Computed values

DFT-r2SCAN run on Mg6HfS8 in Fm-3m finished: highest polar LO phonon frequency = 384 1/cm
r2SCAN+U and HSE06 run on NiW3(PO4)6 in P1 finished: highest polar LO phonon frequency = 1322 1/cm
r2SCAN+U and HSE06 run on Fe2(SeO3)3 in P6_3/m finished: highest polar LO phonon frequency = 921 1/cm
r2SCAN and r2SCAN+rVV10 run on Sr2P7I in P2_13 finished: highest polar LO phonon frequency = 465 1/cm
r2SCAN and r2SCAN+rVV10 run on MgCrO4·5H2O in P-1 finished: highest polar LO phonon frequency = 3672 1/cm
PBEsol+U run on TiTaO4 in I4_1md finished: highest polar LO phonon frequency = 791 1/cm
r2SCAN and r2SCAN+rVV10 run on TeS in P2_12_12_1 finished: highest polar LO phonon frequency = 345 1/cm
DFT-r2SCAN run on Lu(SeO3)F in P21/m finished: highest polar LO phonon frequency = 907 1/cm
r2SCAN and r2SCAN+rVV10 run on Al3AsSe3 in Cm finished: highest polar LO phonon frequency = 449 1/cm
r2SCAN and r2SCAN+rVV10 run on La3BiS6 in R-3 finished: highest polar LO phonon frequency = 316 1/cm
DFT-r2SCAN run on DyTaO4 in C2/c finished: highest polar LO phonon frequency = 834 1/cm
r2SCAN and r2SCAN+rVV10 run on Ca4BiSbO in I4mm finished: highest polar LO phonon frequency = 385 1/cm